First-principles data

r²SCAN+D3(BJ) predicts that GaAsSiSe (P3m1, #156) has a hole effective mass m_h* harmonically averaged over directions of 0.296 mₑ. rVV10 gives C12H4F4Cl2O2 (P-1, #2) a hole effective mass m_h* harmonically averaged over directions of 2.337 mₑ, a G_H of 3.36 GPa, a Young's modulus E in the Hill approximation of 9.19 GPa and a VRH Poisson's ratio of 0.368.